Computed values

| crystal | space group | method | result |
|---|---|---|---|
| Co2Cr3O12 | Pbcn | r2SCAN | volume of the unit cell 876.5 Å³; number of atoms in the cell 68 |
| In2SiO4F2 | Pnma | r2SCAN | volume of the unit cell (Z = 4) 417.6 Å³ |
| zinc-blende HgS | - | AM05 | volume of the unit cell 210.0 Å³; number of formula units Z 4 |
| Gd2NiGe2 | C2/m | r2SCAN | volume of the unit cell (20 atoms) 403.6 Å³; volume per atom 20.18 Å³ |
| LiGaAs4 | P2_1/c | r2SCAN+rVV10 | volume of the unit cell 576.0 Å³; number of atoms in the cell 24 |
| Y2CSe | R-3m | SevenNet-l3i5 (machine-learned potential) | volume of the unit cell (hexagonal axes) 244.0 Å³; number of atoms in the cell 12 |
| Co2TaSi3 | P-4m2 | PBEsol | volume of the unit cell (6 atoms) 82.38 Å³ |
| Ti3W | Fm-3m | EAM (force field) | volume of the unit cell (16 atoms) 275.9 Å³ |
| Sr2RhN2 | I4/mmm | r2SCAN | volume of the unit cell (Z = 2) 189.6 Å³ |
| LiCu3Ge2O6 | R-3c | r2SCAN | volume of the unit cell (hexagonal axes, 72 atoms) 745.9 Å³ |
| ScHf2TiN5 | Cm | r2SCAN | volume of the unit cell (18 atoms) 229.3 Å³; volume per atom 12.74 Å³ |
| CaNiRuGe2 | I-4m2 | r2SCAN | volume of the unit cell (10 atoms) 171.2 Å³; volume per atom 17.12 Å³ |
| Tl4C2TeSe | R3m | PBE+D3(BJ) | volume of the unit cell (hexagonal axes) 1245 Å³; number of formula units Z 6 |
| BaAg3P | Cmcm | r2SCAN | volume of the unit cell 2714 Å³; number of atoms in the cell 120 |
| La2IBr2 | C2/m | r2SCAN+rVV10 | volume of the unit cell (Z = 4) 663.2 Å³ |
| Tl3PaU3Te8 | R-3m | r2SCAN+rVV10 | volume of the unit cell (hexagonal axes, 45 atoms) 1673 Å³ |
| La6CoPd2Pt | P2_1/c | r2SCAN | volume of the unit cell 587.4 Å³; number of atoms in the cell 20 |
| ordered In0.2Al0.8Sb | Cm | PBEsol | volume of the unit cell 605.9 Å³; number of atoms in the cell 20 |
| CaSnTe2 | P4/mmm | r2SCAN | volume of the unit cell 130.1 Å³; number of atoms in the cell 4 |
| MoMn3AlAs4 | P3m1 | r2SCAN+rVV10 | volume of the unit cell 1347 Å³; number of atoms in the cell 72 |
| PtPdAgSi | P4mm | PET-OMat-S (machine-learned potential) | volume of the unit cell 61.37 Å³; number of formula units Z 1 |
| Nb2C | Pnnm | PBEsol | volume of the unit cell (Z = 2) 82.11 Å³ |
| MoGa4 | Im-3m | r2SCAN | volume of the unit cell (10 atoms) 198.7 Å³ |
| Mg3MoN4 | Pmn2_1 | SevenNet-0 (machine-learned potential) | volume of the unit cell (16 atoms) 210.2 Å³; volume per atom 13.14 Å³ |